Computed values

According to HSE06+SOC, Cu2Ga2Te3S [C2] has a undoped Seebeck coefficient (900 K) of -347 μV/K.

According to r2SCAN+SOC, tetragonal NbSiAs [P4/nmm, tetragonal] (remark: The undoped crystal's own electrons and holes change the coefficient by 10 μV/K or more up to 10²¹ per cm³ at 300 K, up to 10²¹ at 600 K and up to 10²¹ at 900 K, and the second set's often at heavier doping and lower temperature too. Those values, of which some even have their sign reversed, hang on the overlap, and on giving electrons and holes the same relaxation time. r2SCAN can close a real gap. HSE06 gives these bands no gap) has a undoped Seebeck coefficient (300 K) of 4 μV/K, a undoped Seebeck coefficient (600 K) of -6 μV/K and a undoped Seebeck coefficient (900 K) of -10 μV/K.

At the DFT-HSE06 level, monoclinic Ca₃Ge₂As₄ [P2₁/c, monoclinic] shows a undoped Seebeck coefficient (best conducting, 600 K) of -361 μV/K, a undoped Seebeck coefficient (best conducting, 900 K) of -370 μV/K, a undoped Seebeck coefficient (second, 600 K) of -122 μV/K, a undoped Seebeck coefficient (second, 900 K) of -32 μV/K, a undoped Seebeck coefficient (third, 600 K) of 558 μV/K and a undoped Seebeck coefficient (third, 900 K) of 263 μV/K.

At the r2SCAN+SOC level, AgTiO(AsO4) [C2/c] (remark: The holes are so heavy that they may hop rather than move in bands, which the calculation assumes) shows a undoped Seebeck coefficient (best conducting, 900 K) of -865 μV/K, a undoped Seebeck coefficient (second, 900 K) of -676 μV/K and a undoped Seebeck coefficient (third, 900 K) of -158 μV/K.

According to r2SCAN+SOC, tetragonal ZnP₄ [P4₁2₁2, tetragonal] (remark: The undoped crystal's own electrons and holes change the coefficient by 10 μV/K or more up to 10¹⁸ per cm³ at 900 K, and the second set's often at heavier doping and lower temperature too. Those values hang on the gap, and on giving electrons and holes the same relaxation time. r2SCAN usually makes a gap too narrow. HSE06 gives these bands a gap of 1.55 eV) has a undoped Seebeck coefficient (a, 600 K) of 8 μV/K, a undoped Seebeck coefficient (a, 900 K) of -53 μV/K, a undoped Seebeck coefficient (c, 600 K) of 578 μV/K and a undoped Seebeck coefficient (c, 900 K) of 422 μV/K.

According to HSE06+SOC, orthorhombic NaCuTiS₃ [Pnma, orthorhombic] has a undoped Seebeck coefficient (600 K) of 197 μV/K and a undoped Seebeck coefficient (900 K) of 130 μV/K.

At the r2SCAN+SOC level, potassium rhodizonate (KC₃O₃) (remark: The undoped crystal's own electrons and holes change the coefficient by 10 μV/K or more up to 10¹⁸ per cm³ at 900 K, and the second set's often at heavier doping and lower temperature too. Those values hang on the gap, and on giving electrons and holes the same relaxation time. r2SCAN usually makes a gap too narrow. HSE06 gives these bands a gap of 1.79 eV; The holes are so heavy that they may hop rather than move in bands, which the calculation assumes) shows a undoped Seebeck coefficient (900 K) of 14 μV/K.

At the r2SCAN+SOC level, trigonal P [P-3m1, trigonal] (remark: The undoped crystal's own electrons and holes change the coefficient by 10 μV/K or more up to 10¹⁹ per cm³ at 600 K and up to 10²⁰ at 900 K, and the second set's often at heavier doping and lower temperature too. Those values, of which some even have their sign reversed, hang on the gap, and on giving electrons and holes the same relaxation time. r2SCAN usually makes a gap too narrow. HSE06 gives these bands a gap of 0.81 eV) shows a undoped Seebeck coefficient (300 K) of -241 μV/K, a undoped Seebeck coefficient (600 K) of -155 μV/K and a undoped Seebeck coefficient (900 K) of -133 μV/K.